First-principles data

formula & symmetry & theory & remark & result \\
\hline
cesium actinium plutonium oxide Cs$_{2}$AcPuO$_{6}$ & Fm$\bar{3}$m & r2SCAN+U & - & total magnetic moment 0.00 μB per formula unit \\
MgBeSiC2 & P2/m & HSEsol & - & net moment per formula unit 0.00 μB \\
Hf-Ta-Mn-Fe compound Hf$_{4}$Ta$_{4}$MnFe$_{7}$ & P$\bar{4}$3m & AM05 & another spin order may be lower & magnetic moment 2.7 μB/formula unit \\
β-tin tetraborate & - & r2SCAN & - & total spin moment per formula unit 0.00 μB \\
Fe3InSn2 & P6/mmm & WC & not the ground state & total magnetic moment 5.80 μB per formula unit \\
aluminum manganese nickel carbide AlMnNi$_{2}$C & P4/mmm & HSE06 & another spin order may be lower & total spin moment 3.00 μB per formula unit \\
TiTaO4 & Pnc2 & PBE & another spin order may be lower & magnetic moment 0.99 μB per formula unit \\
Rb3CdF6 & P21/c & r2SCAN & - & net moment 1.0 μB/formula unit \\
Fe-Co compound Fe$_{5}$Co & P$\bar{1}$ & r2SCAN & - & magnetic moment 14.99 μB/formula unit \\
FePd2 & Pnma & OFR2 & - & total spin moment 3.85 μB/formula unit \\
radium tungsten phosphide RaW$_{3}$P$_{3}$ & P6$_{3}$/m & r2SCAN & - & magnetic moment 0.00 μB/formula unit \\
KCa$_{2}$(HPO$_{4}$)(H$_{2}$PO$_{4}$)$_{3}$·2H$_{2}$O & P1 & r2SCAN & - & total magnetic moment 0.00 μB/formula unit \\